First-principles data

Ag₂CdSiO₄ in I4̄ / r²SCAN with spin–orbit coupling (remark: The undoped crystal's own electrons and holes change the coefficient by 10 μV/K or more up to 10¹⁸ per cm³ at 300 K, up to 10¹⁹ at 600 K and up to 10²⁰ at 900 K, and the second set's often at heavier doping and lower temperature too. Those values, of which some even have their sign reversed, hang on the gap, and on giving electrons and holes the same relaxation time. r2SCAN usually makes a gap too narrow. HSE06 gives these bands a gap of 1.24 eV) / undoped Seebeck coefficient (300 K) -264 μV/K / undoped Seebeck coefficient (600 K) -166 μV/K / undoped Seebeck coefficient (900 K) -145 μV/K
Zn₂TeSe in I4̄2d / r²SCAN with spin–orbit coupling / undoped Seebeck coefficient (900 K) -612 μV/K
GaAl₂Te₃ in C2/m / HSE06 with spin–orbit coupling / undoped Seebeck coefficient (900 K) -250 μV/K
LaZnSn in P6₃/mmc / r²SCAN with spin–orbit coupling (remark: The undoped crystal's own electrons and holes change the coefficient by 10 μV/K or more up to 10²⁰ per cm³ at 300 K, up to 10²¹ at 600 K and up to 10²¹ at 900 K, and the second set's often at heavier doping and lower temperature too. Those values, of which some even have their sign reversed, hang on the overlap, and on giving electrons and holes the same relaxation time. r2SCAN can close a real gap. HSE06 gives these bands no gap) / undoped Seebeck coefficient (a, 300 K) -23 μV/K / undoped Seebeck coefficient (a, 600 K) -39 μV/K / undoped Seebeck coefficient (a, 900 K) -45 μV/K / undoped Seebeck coefficient (c, 300 K) -20 μV/K / undoped Seebeck coefficient (c, 600 K) -34 μV/K / undoped Seebeck coefficient (c, 900 K) -37 μV/K
SiTe₂ in I4̄2d / r²SCAN with spin–orbit coupling (remark: The undoped crystal's own electrons and holes change the coefficient by 10 μV/K or more up to 10¹⁸ per cm³ at 900 K, and the second set's often at heavier doping and lower temperature too. Those values hang on the gap, and on giving electrons and holes the same relaxation time. r2SCAN usually makes a gap too narrow. HSE06 gives these bands a gap of 1.35 eV) / undoped Seebeck coefficient (a, 600 K) -100 μV/K / undoped Seebeck coefficient (a, 900 K) -80 μV/K / undoped Seebeck coefficient (c, 600 K) -93 μV/K / undoped Seebeck coefficient (c, 900 K) -191 μV/K
Lu3BiO3 in C2/m / HSE06 with spin–orbit coupling / undoped Seebeck coefficient (best conducting, 300 K) 834 μV/K / undoped Seebeck coefficient (best conducting, 600 K) 460 μV/K / undoped Seebeck coefficient (best conducting, 900 K) 338 μV/K / undoped Seebeck coefficient (second, 300 K) -99 μV/K / undoped Seebeck coefficient (second, 600 K) -74 μV/K / undoped Seebeck coefficient (second, 900 K) -65 μV/K
CsCeCuS3 in Cmcm / r²SCAN with spin–orbit coupling (remark: The undoped crystal's own electrons and holes change the coefficient by 10 μV/K or more up to 10¹⁸ per cm³ at 600 K and up to 10¹⁹ at 900 K, and the second set's often at heavier doping and lower temperature too. Those values hang on the gap, and on giving electrons and holes the same relaxation time. r2SCAN usually makes a gap too narrow) / undoped Seebeck coefficient (600 K) 622 μV/K / undoped Seebeck coefficient (900 K) 439 μV/K
Ba₂ZrTiN₄ in P4mm / HSE06 with spin–orbit coupling / undoped Seebeck coefficient (a, 900 K) -450 μV/K
ScInSe₂ in R3̄m / HSE06 with spin–orbit coupling / undoped Seebeck coefficient (c, 600 K) 309 μV/K / undoped Seebeck coefficient (c, 900 K) 246 μV/K
Ca₃Ni₇B₂ in R3̄m / r²SCAN with spin–orbit coupling (remark: The undoped crystal's own electrons and holes change the coefficient by 10 μV/K or more up to 10²¹ per cm³ at 300 K, up to 10²¹ at 600 K and up to 10²¹ at 900 K, and the second set's often at heavier doping and lower temperature too. Those values, of which some even have their sign reversed, hang on the overlap, and on giving electrons and holes the same relaxation time. r2SCAN can close a real gap. HSE06 gives these bands no gap) / undoped Seebeck coefficient (300 K) -20 μV/K / undoped Seebeck coefficient (600 K) -24 μV/K / undoped Seebeck coefficient (900 K) -20 μV/K
WCoB in Pnma / r²SCAN with spin–orbit coupling (remark: The undoped crystal's own electrons and holes change the coefficient by 10 μV/K or more up to 10²¹ per cm³ at 300 K, up to 10²¹ at 600 K and up to 10²¹ at 900 K, and the second set's often at heavier doping and lower temperature too. Those values, of which some even have their sign reversed, hang on the overlap, and on giving electrons and holes the same relaxation time. r2SCAN can close a real gap. HSE06 gives these bands no gap) / undoped Seebeck coefficient (300 K) -5 μV/K / undoped Seebeck coefficient (600 K) -10 μV/K / undoped Seebeck coefficient (900 K) -11 μV/K
RbNdTe₂ in R3̄m / HSE / undoped Seebeck coefficient (900 K) -157 μV/K
AgHg₂InS₄ in Cm / HSE06 with spin–orbit coupling / undoped Seebeck coefficient (best conducting, 600 K) -231 μV/K / undoped Seebeck coefficient (best conducting, 900 K) -155 μV/K / undoped Seebeck coefficient (second, 600 K) -578 μV/K / undoped Seebeck coefficient (second, 900 K) -398 μV/K / undoped Seebeck coefficient (third, 600 K) -548 μV/K / undoped Seebeck coefficient (third, 900 K) -380 μV/K
CaIr2B2 in Fddd / r²SCAN with spin–orbit coupling (remark: The undoped crystal's own electrons and holes change the coefficient by 10 μV/K or more up to 10²¹ per cm³ at 300 K, up to 10²¹ at 600 K and up to 10²¹ at 900 K, and the second set's often at heavier doping and lower temperature too. Those values hang on the overlap, and on giving electrons and holes the same relaxation time. r2SCAN can close a real gap. HSE06 gives these bands no gap) / undoped Seebeck coefficient (c, 300 K) 37 μV/K / undoped Seebeck coefficient (c, 600 K) 70 μV/K / undoped Seebeck coefficient (c, 900 K) 88 μV/K
Ag₂CuTaTe₄ in P4̄2m / HSE06 with spin–orbit coupling / undoped Seebeck coefficient (a, 900 K) 550 μV/K / undoped Seebeck coefficient (c, 900 K) 50 μV/K
Sr₂Bi₃ in Pnna / r²SCAN with spin–orbit coupling (remark: The undoped crystal's own electrons and holes change the coefficient by 10 μV/K or more up to 10²¹ per cm³ at 300 K, up to 10²¹ at 600 K and up to 10²¹ at 900 K, and the second set's often at heavier doping and lower temperature too. Those values, of which some even have their sign reversed, hang on the overlap, and on giving electrons and holes the same relaxation time. r2SCAN can close a real gap. HSE06 gives these bands no gap) / undoped Seebeck coefficient (a, 300 K) -27 μV/K / undoped Seebeck coefficient (a, 600 K) -43 μV/K / undoped Seebeck coefficient (a, 900 K) -49 μV/K / undoped Seebeck coefficient (b, 300 K) -7 μV/K / undoped Seebeck coefficient (b, 600 K) -12 μV/K / undoped Seebeck coefficient (b, 900 K) -16 μV/K
stephanite (Ag₅SbS₄) / r²SCAN with spin–orbit coupling (remark: The undoped crystal's own electrons and holes change the coefficient by 10 μV/K or more up to 10¹⁸ per cm³ at 900 K, and the second set's often at heavier doping and lower temperature too. Those values hang on the gap, and on giving electrons and holes the same relaxation time. r2SCAN usually makes a gap too narrow. HSE06 gives these bands a gap of 1.54 eV) / undoped Seebeck coefficient (a, 600 K) -306 μV/K / undoped Seebeck coefficient (a, 900 K) -205 μV/K / undoped Seebeck coefficient (b, 600 K) -791 μV/K / undoped Seebeck coefficient (b, 900 K) -556 μV/K / undoped Seebeck coefficient (c, 600 K) -654 μV/K / undoped Seebeck coefficient (c, 900 K) -452 μV/K
2H-CuInO2 in P63/mmc / r²SCAN with spin–orbit coupling (remark: The undoped crystal's own electrons and holes change the coefficient by 10 μV/K or more up to 10¹⁹ per cm³ at 600 K and up to 10²⁰ at 900 K, and the second set's often at heavier doping and lower temperature too. Those values, of which some even have their sign reversed, hang on the gap, and on giving electrons and holes the same relaxation time. r2SCAN usually makes a gap too narrow. HSE06 gives these bands a gap of 1.68 eV) / undoped Seebeck coefficient (a, 600 K) -275 μV/K / undoped Seebeck coefficient (a, 900 K) -170 μV/K / undoped Seebeck coefficient (c, 600 K) -506 μV/K / undoped Seebeck coefficient (c, 900 K) -362 μV/K
HgZn₃Se₄ in Pmn2₁ / HSE06 with spin–orbit coupling / undoped Seebeck coefficient (a, 900 K) -634 μV/K / undoped Seebeck coefficient (b, 900 K) -660 μV/K / undoped Seebeck coefficient (c, 900 K) -733 μV/K
Bi₄Se₅S in C2/m / HSE06 with spin–orbit coupling / undoped Seebeck coefficient (300 K) -78 μV/K / undoped Seebeck coefficient (600 K) -97 μV/K / undoped Seebeck coefficient (900 K) -106 μV/K
RbCu2TaTe4 in Ama2 / r²SCAN with spin–orbit coupling (remark: The undoped crystal's own electrons and holes change the coefficient by 10 μV/K or more up to 10¹⁸ per cm³ at 900 K, and the second set's often at heavier doping and lower temperature too. Those values hang on the gap, and on giving electrons and holes the same relaxation time. r2SCAN usually makes a gap too narrow. HSE06 gives these bands a gap of 1.70 eV) / undoped Seebeck coefficient (a, 900 K) 543 μV/K / undoped Seebeck coefficient (b, 900 K) 377 μV/K / undoped Seebeck coefficient (c, 900 K) 109 μV/K
Sr2Ca2As2O in I4/mmm / r²SCAN with spin–orbit coupling / undoped Seebeck coefficient (900 K) -337 μV/K
orthorhombic Ta₂NiSe₅ / r²SCAN with spin–orbit coupling (remark: The undoped crystal's own electrons and holes change the coefficient by 10 μV/K or more up to 10²⁰ per cm³ at 300 K, up to 10²¹ at 600 K and up to 10²¹ at 900 K, and the second set's often at heavier doping and lower temperature too. Those values, of which some even have their sign reversed, hang on the overlap, and on giving electrons and holes the same relaxation time. r2SCAN can close a real gap) / undoped Seebeck coefficient (c, 300 K) 43 μV/K / undoped Seebeck coefficient (c, 600 K) 78 μV/K / undoped Seebeck coefficient (c, 900 K) 95 μV/K
CuBO₂ in I4̄2d / r²SCAN with spin–orbit coupling (remark: The undoped crystal's own electrons and holes change the coefficient by 10 μV/K or more up to 10¹⁹ per cm³ at 900 K, and the second set's often at heavier doping and lower temperature too. Those values, of which some even have their sign reversed, hang on the gap, and on giving electrons and holes the same relaxation time. r2SCAN usually makes a gap too narrow. HSE06 gives these bands a gap of 2.85 eV; The holes are so heavy that they may hop rather than move in bands, which the calculation assumes) / undoped Seebeck coefficient (900 K) -560 μV/K